At the HSE06 + spin-orbit coupling level, electron carriers in tetragonal Ag₂CuPSe₄ (I-4, no. 82) shows a maximum PF/τ at 300 K of 3.7 ×10¹⁰ W/(m K² s), a maximum PF/τ at 600 K of 12 ×10¹⁰ W/(m K² s) and a maximum PF/τ at 900 K of 24 ×10¹⁰ W/(m K² s).
At the r2SCAN level, hexagonal CaIr₃Sn₂ (P6/mmm, no. 191) shows a (ρλ)_max (worst transport axis) of 36.4 ×10⁻¹⁶ Ω m².